DFT results

| crystal | symmetry | functional | RPA atomic volume [Å^3/atom] |
|---|---|---|---|
| Li$_{2}$Cu$_{2}$ZrSe$_{4}$ | C2/m | the RPA on the volume (on r²SCAN's orbitals) | 19.17 |